DFT results

Crystal; Symmetry; System; Method; Result
Ta7Pt; I4/mmm, #139; -1.5% [100] uniaxial strain, lateral dimensions fixed; HSE06 hybrid DFT; lowest optical phonon frequency at Γ (imaginary shown as negative) 100.3 cm-1
BaSrTi2N4; P4mm, #99; valence-band holes; HSE06 with spin–orbit coupling; "highest power factor normalised by the relaxation time at 300 K 29 ×10¹⁰ W/(m K² s); highest power factor normalised by the relaxation time at 600 K 77 ×10¹⁰ W/(m K² s); highest power factor normalised by the relaxation time at 900 K 110 ×10¹⁰ W/(m K² s)"